Calculated properties

Task: estimate the r2SCAN result for Co2PdPt2 (I4mm, tetragonal).
Answer: cell volume V (10 atoms) 136.6 Å³

Task: estimate the PBEsol result for Li2CdSiS3Te (Cm, monoclinic).
Answer: unit cell volume (16 atoms) 357.0 Å³ and volume per atom 22.31 Å³